In experiments on Lu2O3 (Ia-3), the thermal conductivity is 12.2 W/(m K) (undoped). When Lu2O3 (Ia-3) is calculated with Boltzmann equation in r2SCAN, the wave-like tunneling fraction of the lattice thermal conductivity at 300 K from the Boltzmann transport equation with r2SCAN is 8.00 %, the anisotropy factor κ_lat(max)/κ_lat(min) at T = 300 K from the BTE with the r2SCAN meta-GGA is 1.00, the smallest principal value of the lattice thermal conductivity tensor at 300 K from the Boltzmann transport equation with r²SCAN is 13.77 W/mK, the average relative linewidth ⟨Γ/ω⟩ at 300 K from the r2SCAN phonon Boltzmann equation is 1.30 %, the average κ_L at 300 K (BTE, r2SCAN) is 13.77 W/mK and the mean phonon thermal conductivity κ_ph at 300 K and 20 nm grain size calculated with the r2SCAN functional is 3.7 W/mK.